Simulation summary

At the DFT-r2SCAN level, ScZrFeSi2 (space group C2/m) shows a unit-cell volume of 329.0 Å³ and a number of atoms in the cell of 20. According to optB88-vdW, monoclinic NbRb3SSeTe2 (space group Cm, #8) has a cell volume of 622.4 Å³, a number of formula units Z of 2 and a volume per atom of 38.90 Å³. According to SevenNet-l3i5+D3(BJ) (machine-learned potential), LaYO2BrI (space group Imm2) has a cell volume (24 atoms) of 554.6 Å³. According to HSEsol, orthorhombic BeGa2O4 (space group Pnma, #62) has a volume of the conventional unit cell of 301.3 Å³ and a number of atoms in the cell of 28. At the DFT-HSE06 level, tetragonal Pt2W (space group I4/mmm, #139) shows a unit-cell volume (6 atoms) of 91.98 Å³. According to r²SCAN+rVV10, Hf2S (space group P63/mmc) has a unit cell volume (Z = 2) of 113.6 Å³. According to DFT-PBEsol, orthorhombic CuFeNi3 (space group Imm2, #44) has a conventional cell volume (Z = 2) of 107.1 Å³ and a volume per atom of 10.71 Å³. At the DFT-r2SCAN level, Nb3Mn2Pd (space group P4/mmm) shows a unit cell volume of 89.97 Å³ and a number of formula units Z of 1. According to DFT-r2SCAN, Li2FeO2 (space group Immm) has a unit cell volume (10 atoms) of 101.5 Å³. According to DFT-r2SCAN, orthorhombic GeNiZr (space group Pnma, #62) has a volume of the conventional unit cell (Z = 4) of 186.5 Å³. At the PET-OMat-S (machine-learned potential) level, Sn3N4 (space group P31c) shows a unit cell volume of 486.8 Å³ and a number of formula units Z of 4. At the rVV10 level, rhombohedral ZrTe2 (zirconium ditelluride) (space group R-3m, #166) shows a unit cell volume (hexagonal axes) of 291.5 Å³ and a number of atoms in the cell of 9. According to DFT (LDA), GaP (gallium phosphide) has a cell volume V (8 atoms) of 157.1 Å³ and a volume per atom of 19.63 Å³. According to DFT-r2SCAN, trigonal Hf2N6RbZr3 (space group P-3m1, #164) has a unit cell volume (12 atoms) of 158.9 Å³. According to DFT-r2SCAN, tetragonal BeCa2F4O4Se (space group I-4m2, #119) has a unit-cell volume of 309.6 Å³ and a number of atoms in the cell of 24. According to DFT-r2SCAN, tetragonal CuGaLaPt2 (space group I-4m2, #119) has a unit-cell volume (10 atoms) of 191.6 Å³. At the EAM (force field) level, hcp nickel shows a unit-cell volume (2 atoms) of 21.47 Å³ and a volume per atom of 10.73 Å³. According to MACE-MPA-0 (machine-learned potential), monoclinic Fe3Pt5 (space group Pm, #6) has a cell volume V (8 atoms) of 116.6 Å³. According to DFT-PBEsol, orthorhombic ordered Zr0.5Ti0.5Ge (space group Pmma, #51) has a volume of the unit cell (8 atoms) of 137.0 Å³. According to r²SCAN+rVV10, BiIn2O2F5 (space group Pnma) has a unit cell volume (40 atoms) of 544.8 Å³. According to DFT-r2SCAN, Y2Ir3Cu (space group R-3m) has a unit-cell volume (hexagonal axes, 18 atoms) of 312.5 Å³. According to r²SCAN+SOC, tetragonal Pd5Si2Y2 (space group P4/mmm, #123) has a volume of the unit cell (9 atoms) of 153.4 Å³. According to DFT (LDA), LiNiAl2 (space group Fm-3m) has a conventional cell volume of 191.4 Å³, a number of atoms in the cell of 16 and a volume per atom of 11.97 Å³. At the DFT-PBEsol level, beta-potassium carbonate shows a conventional cell volume (Z = 4) of 372.6 Å³.